DFT results

compound  functional  remark  n-type Schottky barrier [eV]  p-type Schottky barrier [eV]
ScAl3(100)/LaNbO4(010)  r2SCAN+rVV10 with HSE06 band edges  this method failed a lab check: a barrier's change between two metals on one substrate  0.531  4.73
Ca(100)/CuPN2(110), lattice match 2  r2SCAN+rVV10 with HSE06 band edges  this method failed a lab check: a barrier's change between two metals on one substrate  2.12  1.17